rhombohedral RuFeMg2O6 (space group R3); r2SCAN+U; magnetization M 0.20 μB/atom
triclinic Nb7GaO12 (space group P1); r²SCAN; magnetization M 0.00 μB/atom